With PBEsol, we obtain for Al<sub>2</sub>SSe<sub>2</sub> [Cc] a formation energy from the elements of -0.89 eV/atom.
Calculations on Ni<sub>5</sub>Hf [F-43m] with r2SCAN yield a 1D u<sub>rms</sub>(Hf) at 298 K of 0.064 Å and a 1D u<sub>rms</sub>(Ni) at 298 K of 0.075 Å.
Calculations on VTi<sub>2</sub>MgN<sub>4</sub> [R-3m] with PBEsol yield an average volume per atom of 9.2 Å^3/atom.
With r2SCAN with HSE06 band edges, we obtain for an ErSi contact on Si (110) (remark: 4f levels left out) a barrier height Φ<sub>Bn</sub> of 0.512 eV and a barrier height Φ<sub>Bp</sub> of 0.607 eV. In the lab, ErSi on Si shows a Schottky barrier for electrons of 0.28 eV (film, to inversion layer on p-type Si) and a Schottky barrier for holes of 0.84 eV (p-type substrate).
Calculations on Mg<sub>2</sub>Ca<sub>6</sub>O [Fm-3m] with r2SCAN yield an electron-phonon coupling strength of 0.31, a proportion of the total e-ph coupling strength λ carried by the three lowest-lying branches of 22 %, a SC transition temperature (Tc) of 0.00 K, an anisotropic superconducting transition temperature of 0.00 K, a γ (with electron-phonon mass enhancement) of 28 mJ/(K² mol of formula units) and a N_↑(E<sub>F</sub>) + N_↓(E<sub>F</sub>) of 1.00 per eV per atom.
With r2SCAN+U+rVV10, we obtain for Ti<sub>3</sub>SeBr<sub>4</sub>Cl<sub>3</sub> [P3] a J<sub>s</sub> of 0.12 T.
With r2SCAN, we obtain for V3Cr5Ag2 [P4/nmm] (remark: the magnetic order is undecided) a magnetization M of 0.12 Bohr magnetons per atom.
Calculations on a VIr<sub>3</sub> contact on H-terminated diamond (110) with r2SCAN yield an interfacial energy per unit area (γ<sub>int</sub>) of 1.75 J/m².
With r2SCAN+rVV10, we obtain for ordered La<sub>3</sub>SiTe<sub>1.5</sub>S<sub>0.5</sub> [C2/m] an abs. cross section per particle volume (small sphere in water, 400–700 nm) of 14 μm²/μm³ and an abs. cross section per particle volume (small sphere in water, 700–1350 nm) of 8.6 μm²/μm³.
With r2SCAN, we obtain for Zn<sub>9</sub>Pd<sub>2</sub>Ca [P6/mmm] a g(E<sub>F</sub>) of 0.33 per eV per atom.
With r2SCAN, we obtain for the (10-10) surface of TmMn2 [P63/mmc] (ending in Tm2Mn over Mn) a direction-averaged surface stress (tensile positive) of 1.4 N/m.
With r2SCAN, we obtain for ZnNi<sub>2</sub>Fe [Fm-3m] a maximum on-site magnetic moment of 3.16 μ_B, a J<sub>s</sub> of 1.08 T, a magnitude of the spin polarisation P at the Fermi energy of 68 % and an energy of the lowest non-ferromagnetic order relative to the ferromagnetic state of 13 meV per magnetic atom.
Calculations on Se<sub>2</sub>O<sub>2</sub>F<sub>2</sub> [C2] with r2SCAN+rVV10 and r2SCAN yield a frequency of the most intense Raman mode of 250 cm⁻¹, a percentage share of the strongest Raman line in the spectrum's area of 26, a scattering efficiency of the most intense Raman band of 1900 ×10⁻⁹ per cm per sr, a Raman scattering efficiency dS/dΩ summed over all modes of 7200 ×10⁻⁹ per cm per sr and an average high-frequency dielectric constant ε<sub>∞</sub> of 4.05.
With r2SCAN, we obtain for Ru<sub>3</sub>Ta<sub>2</sub>Ca [P4/mmm] (remark: metallic, and in good metals electrons carry most of the heat) a Pugh's ratio B/G of 1.77, a speed of longitudinal sound waves of 4.83 km/s, a shear wave velocity of 2.74 km/s, an average sound velocity of 3.05 km/s, a Θ<sub>D</sub> of 352 K and a minimal lattice thermal conductivity (k<sub>min</sub>) of 0.86 W m⁻¹ K⁻¹.
Calculations on PdSrCsF<sub>6</sub> [Imma] with r2SCAN yield a VB1–VB2 splitting in the spin channel of the VBM of 0.71 eV.
With r2SCAN, we obtain for the (10-1) surface plane of FeThGe<sub>2</sub> [P2<sub>1</sub>/m] a work function of 3.35 eV.
With r2SCAN, we obtain for TlPd<sub>5</sub>P [P4/mmm] (remark: metallic, and in good metals electrons carry most of the heat) a carrier thermal conductivity at 300 K according to the Wiedemann–Franz law of 53 W m⁻¹ K⁻¹, a Pugh's ratio B/G of 2.99, a speed of longitudinal sound waves of 4.50 km/s, a shear wave velocity of 2.16 km/s, an average sound velocity of 2.43 km/s, a Θ<sub>D</sub> of 288 K and a minimal lattice thermal conductivity (k<sub>min</sub>) of 0.78 W m⁻¹ K⁻¹.
Calculations on Mn<sub>2</sub>AgGeTe<sub>4</sub> [I-42m] (at a temperature of 300 K) with r2SCAN+rVV10 yield a lattice thermal conductivity along the a axis within a single 100 nm grain of 1.1 W m⁻¹ K⁻¹, a phonon thermal conductivity in the b direction inside one 100 nm grain of 1.1 W m⁻¹ K⁻¹ and a lattice thermal conductivity along the c axis within a single 100 nm grain of 0.94 W m⁻¹ K⁻¹.
Calculations on C<sub>18</sub>H<sub>38</sub>N<sub>4</sub>O<sub>7</sub> [C2] with r2SCAN+rVV10 yield a Pugh's ratio B/G of 2.57, a speed of longitudinal sound waves of 3.98 km/s, a shear wave velocity of 2.01 km/s, an average sound velocity of 2.26 km/s, a Θ<sub>D</sub> of 334 K and a minimal lattice thermal conductivity (k<sub>min</sub>) of 1.1 W m⁻¹ K⁻¹.
Calculations on Ca2IrC [P4/mmm] with r2SCAN yield a total spin magnetic moment with spin-orbit coupling of 0.36 μB per formula unit.
Calculations on TiZrSnSe6 [R3] with rVV10 yield an incompressibility of 36 GPa.
Calculations on GaRbGe [P6<sub>3</sub>/mmc] (with the lattice vectors of KGaGe) with HSE06 yield a calculated bandgap of 0.65 eV.
With r2SCAN, we obtain for CuRhTi<sub>2</sub> [P4/mmm] a L* of 73, an a* of 7, a CIELAB b* (+ yellow, − blue) of 3 and a chroma in the CIE L*a*b* colour space of 7.
With HSE06, we obtain for langasite-type NbAl<sub>3</sub>Ca<sub>3</sub>Si<sub>2</sub>O<sub>14</sub> an electronic part of the relative permittivity (ε<sub>el</sub>) of 3.05, a refractive index of 1.75, a double refraction of 0.046, a sub-bandgap reflectance of 0.074 and an electronic part of the polarisability (α<sub>el</sub>) of 26.4 Å³ per formula unit.